Simulation summary

According to r²SCAN, LiTbSe2 in R-3m has a F$_{vib}$(50 K) of 25 meV/atom, a F$_{vib}$(100 K) of 20 meV/atom, a F$_{vib}$(200 K) of -2 meV/atom, a F$_{vib}$(298 K) of -36 meV/atom, a F$_{vib}$(600 K) of -184 meV/atom and a F$_{vib}$(1000 K) of -440 meV/atom.